Calculated properties

Crystal & Space group & Case & Method & Calculated bandgap energy [eV] \\
\hline
In$_{3}$GaSb$_{4}$ & I-42m, No. 121 & -1% [110] uniaxial strain & HSE06 & 0.31 \\
AlTi$_{4}$Se$_{4}$S$_{4}$ & F-43m, No. 216 & - & HSE06 & 1.09 \\